Computed values

With DFT-r2SCAN, we obtain for LaScAl₂ intermetallic [P4/mmm, no. 123] an electrons per atom (filled shells, La 5d) of 2.4, a band centre from the Fermi level (filled shells, La 5d) of -1.88 eV, an electrons per atom (filled shells, La 4f) of 0.2, a band centre from the Fermi level (filled shells, La 4f) of -1.07 eV, an electrons per atom (filled shells, Sc 3d) of 1.9 and a band centre from the Fermi level (filled shells, Sc 3d) of -1.79 eV.

With DFT-r2SCAN, we obtain for AlGa₂PtSc₃Ge₂ [Amm2, no. 38] a colour CIELAB (L*) of 77, a colour CIELAB (a*) of -2, a colour CIELAB (b*) of 0.00 and a colour CIELAB (C*) of 2.

Calculations on Ge₂TaSe₄ [P3, no. 143] with r2SCAN+rVV10 yield a density of 6.36 g/cm³, an energy above competing phases of 33 meV/atom, a cohesive energy of 4.40 eV/atom and a states at Fermi level of 0.16 per eV per atom.

Calculations on CuTaO3 [R-3] with DFT-r2SCAN yield a volume of 11.6 Å³ per atom.